r2SCAN gives TaInO4 in Cmmm, #65 (+1% uniaxial strain along [100]) an energy relative to the unstrained cell of 1.532 meV/atom and a uniaxial stress, positive in tension of 4.306 GPa.

rSCAN predicts that MgLuNO in P4/mmm, #123 (+2% biaxial strain in the (110) plane) has an energy relative to the unstrained cell of 10.58 meV/atom and a mean in-plane stress, positive in tension of 7.057 GPa.

PET-MAD-S 1.6+D3(BJ) (machine-learned potential) predicts that Ca3SeC3 in Cmmm, #65 (+1.5% uniaxial strain along [010], other dimensions held) has an energy relative to the unstrained cell of 2.541 meV/atom and a uniaxial stress, positive in tension of 2.570 GPa.

PET-OMat-S (machine-learned potential) predicts that ordered CsBa0.25Sr0.75Bi in I-42m, #121 (-0.8% biaxial strain in the (001) plane) has an energy relative to the unstrained cell of 0.426 meV/atom and a mean in-plane stress, positive in tension of -0.164 GPa.

PBEsol gives In2SrO4 in Pnma, #62 (+1.6% biaxial strain in the (001) plane) an energy relative to the unstrained cell of 4.916 meV/atom and a mean in-plane stress, positive in tension of 3.642 GPa.

rigid-ion Morse (force field) gives ilmenite-type ZnSiO3 in R-3, #148 (-1% biaxial strain in the (10-10) plane) an energy relative to the unstrained cell of 2.193 meV/atom and a mean in-plane stress, positive in tension of -4.011 GPa.

PBEsol gives PbSnGe2Si8 in P1, #1 (+2.4% biaxial strain in the (010) plane) an energy relative to the unstrained cell of 12.26 meV/atom and a mean in-plane stress, positive in tension of 3.421 GPa.

SevenNet-0 (machine-learned potential) predicts that FeCr2S4 in C2/m (-2.4% biaxial strain in the (001) plane, other dimensions held) has an energy relative to the unstrained cell of 7.465 meV/atom and a mean in-plane stress, positive in tension of -4.044 GPa.

r2SCAN gives wurtzite ZnO (+2% uniaxial strain along [11-20]) an energy relative to the unstrained cell of 1.713 meV/atom and a uniaxial stress, positive in tension of 2.334 GPa.

PBEsol predicts that AlGa2N3 in P3m1, #156 (+2% biaxial strain in the (0001) plane, other dimensions held) has an energy relative to the unstrained cell of 12.02 meV/atom and a mean in-plane stress, positive in tension of 8.908 GPa.

PET-OMat-S (machine-learned potential) predicts that L12 Pd3Fe in Pm-3m, #221 (-0.8% uniaxial strain along [110]) has an energy relative to the unstrained cell of 0.539 meV/atom and a uniaxial stress, positive in tension of -1.499 GPa.

SevenNet-0 (machine-learned potential) gives double perovskite NbLa2LiO6 (+2.4% biaxial strain in the (001) plane, other dimensions held) an energy relative to the unstrained cell of 9.933 meV/atom and a mean in-plane stress, positive in tension of 4.665 GPa.

EAM (force field) predicts that Ag7Pt3 in C2/m, #12 (+1.5% biaxial strain in the (001) plane, other dimensions held) has an energy relative to the unstrained cell of 6.856 meV/atom and a mean in-plane stress, positive in tension of 4.355 GPa.

PET-OMat-S (machine-learned potential) gives GaHg2AgTe4 in I-42m, #121 (-2.25% biaxial strain in the (001) plane, other dimensions held) an energy relative to the unstrained cell of 8.821 meV/atom and a mean in-plane stress, positive in tension of -1.951 GPa.

PBEsol gives scheelite-type MoCaO4 (-0.8% biaxial strain in the (100) plane) an energy relative to the unstrained cell of 0.835 meV/atom and a mean in-plane stress, positive in tension of -1.036 GPa.

HISS predicts that SnPb3Se4 in R-3m, #166 (-3% biaxial strain in the (0001) plane) has an energy relative to the unstrained cell of 14.25 meV/atom and a mean in-plane stress, positive in tension of -2.564 GPa.

CHGNet 0.3.0 (machine-learned potential) gives Co6AlGa in P4/mmm (+1.5% biaxial strain in the (110) plane, other dimensions held) (remark: doubtful: it relaxed to a cell whose proportions differ from the given one's by over 8%) an energy relative to the unstrained cell of 5.500 meV/atom and a mean in-plane stress, positive in tension of 5.135 GPa.

PET-OMat-S (machine-learned potential) predicts that NaGaTe2 in P-4m2 (+0.5% biaxial strain in the (001) plane) has an energy relative to the unstrained cell of 0.239 meV/atom and a mean in-plane stress, positive in tension of 0.214 GPa.

MS-B86bl predicts that PtNi5 in P-6m2 (+1.5% biaxial strain in the (0001) plane) (remark: doubtful) has an energy relative to the unstrained cell of -10.02 meV/atom.

SCAN+rVV10 gives InFrO2 in I-42d, #122 (-1% uniaxial strain along [100]) an energy relative to the unstrained cell of 0.534 meV/atom and a uniaxial stress, positive in tension of -0.718 GPa.

MACE-MPA-0 (machine-learned potential) predicts that CuZr in Pm-3m (+4.5% uniaxial strain along [111]) has an energy relative to the unstrained cell of 13.30 meV/atom and a uniaxial stress, positive in tension of 5.199 GPa.

PET-OMAD-S (machine-learned potential) predicts that PdRhAs in P-62m, #189 (-2% uniaxial strain along [0001]) has an energy relative to the unstrained cell of 1.813 meV/atom and a uniaxial stress, positive in tension of -1.948 GPa.

r2SCAN predicts that Sr4ZnCdSi4O2S12 in P-4 (+1% uniaxial strain along [100]) has an energy relative to the unstrained cell of 0.470 meV/atom and a uniaxial stress, positive in tension of 0.654 GPa.

PBEsol gives ordered Cs0.5K0.5InF3 in R3, #146 (+1.6% biaxial strain in the (10-10) plane) an energy relative to the unstrained cell of 0.822 meV/atom and a mean in-plane stress, positive in tension of 0.639 GPa.